First-principles data

LiCu4Zn8 in I4/mmm / r²SCAN+rVV10 / average volume per atom 13.6 Å3/atom
ZrSn2S4Se2 in Cm / PET-MAD-S 1.6+D3(BJ) (machine-learned potential) / ΔHf -0.94 eV per atom
ZrIr4Zn2Ge in P4/mmm / r²SCAN / unscreened Drude plasma frequency ħω_p 3.82 eV / minimum unscreened plasma energy over polarizations 3.58 eV / energy of the lowest-lying plasmon 19.97 eV / solar absorptance of an opaque sample 45 % / daylight transmittance of a 10 nm film 25 % / spectral width of the indefinite-permittivity range 0.00 eV
CrRh4 in I4/m, -1% axial strain in the [100] direction / r²SCAN / lowest optical phonon frequency at Γ (imaginary shown as negative) 164.0 1/cm
ReGe in P213, on the lattice of ReSi / GGA-PBEsol / bulk resistivity at room temperature 52.3 micro-ohm cm
NiCr2O7 in P63/m / r²SCAN+U / average volume per atom 15.6 Å3/atom
Sc2(CN2)3 in R-3c / r²SCAN+rVV10 / ρ 2.38 g cm⁻³ / decomposition energy (negative if stable) -56 meV/atom / E_coh 6.38 eV per atom
Hg2AsBr in Pmma / r²SCAN+rVV10 / Hg 5d orbital occupancy per atom 9.9 / occupied Hg 5d band center relative to the valence band maximum -6.15 eV / As 4s orbital occupancy per atom 1.8 / occupied As 4s band center relative to the valence band maximum -10.41 eV / As 4p orbital occupancy per atom 4.1 / occupied As 4p band center relative to the valence band maximum -2.07 eV
Heusler Co2TaGa / r²SCAN+DMFT at 600 K with a fixed double counting / magnetic-ion contribution to the states at the poorer edge of the DMFT gap (0 if there is no gap or a wide band sets it) 0.00 %
La2Rh4CuP3 in P-4m2 / r²SCAN / Bader volume averaged over La sites 19.4 Å^3 / Bader volume averaged over Rh sites 17.4 Å^3 / Bader volume averaged over Cu sites 12.2 Å^3 / Bader volume averaged over P sites 16.1 Å^3
Ba3Ca3As4P2 in P-62m, at 300 K / r²SCAN+rVV10 / frequency below which phonons contribute 50% of κL in 100 nm grains 46 1/cm / frequency below which phonons contribute 90% of κL in 100 nm grains 107 1/cm
GeIrSe in P21, T = 300 K / r²SCAN / median mean free path Λ of thermal energy carriers 100 nm / median heat-carrier speed 2.7 km s⁻¹ / κ-weighted median phonon relaxation time 34 ps
Ca2Li3Ga in Cm / GGA-PBEsol / DOS within ~0.2 eV of EF 0.593 states/eV per atom / modulus of rigidity (Hill average) 12.47 GPa / Hill-averaged Young's modulus 31.61 GPa / orientationally averaged unscreened plasma frequency 2.970 eV / directionally averaged resistivity–mean free path product 22.37 10⁻¹⁶ Ω m² / polycrystalline Poisson's ratio ν (Hill average) 0.268
BaCuZnP2 in C2/m / r²SCAN / ε1 at 633 nm 8.3 / imaginary part of the dielectric function at 633 nm 5.7
LaPd2O4 in I41/a, (211) surface, ending in O over O and LaO / r²SCAN / vacuum work function 4.77 eV
Sr2LaIn2Sb4 in C2/m / r²SCAN+rVV10 / DOS at EF 0.48 per eV per atom
sphalerite-type CdTe, V_{Te}× defect, Te-rich conditions / r²SCAN+rVV10 / unrelaxed E_form 3.85 eV / change in net magnetic moment 0.0 Bohr magnetons
BaPdAg2 in R-3m / PET-MAD-S 1.6 (machine-learned potential) / average volume per atom 25.7 Å3/atom
CaZn2F6 in C2/m, mobile electrons / HSE06 + SOC / thermopower S with 1e+18 carriers/cm³ at 900 K -560 μV/K / thermopower S with 1e+19 carriers/cm³ at 900 K -362 μV/K / thermopower S with 1e+20 carriers/cm³ at 900 K -176 μV/K
La2Pd4Zn3In in P-4m2 / r²SCAN / DOS at EF 0.49 per eV per atom
Cu2MgTiSe4 in I-42m, holes in the valence band / HSE06 + SOC / thermopower S with 1e+18 carriers/cm³ at 900 K 807 μV/K / thermopower S with 1e+19 carriers/cm³ at 900 K 609 μV/K / thermopower S with 1e+20 carriers/cm³ at 900 K 411 μV/K / thermopower S with 1e+21 carriers/cm³ at 900 K 215 μV/K
CaYCu4 in Imm2 / r²SCAN / Bader volume averaged over Ca sites 13.4 Å^3 / Bader volume averaged over Y sites 16.4 Å^3 / Bader volume averaged over Cu sites 19.4 Å^3
Hf3NbFe8 in R3m / r²SCAN / calculated band-gap energy (incl. SOC) 0.00 eV
InAl3N3As in Pm / r²SCAN / lowest optical phonon frequency at Γ (imaginary shown as negative) 85.20 1/cm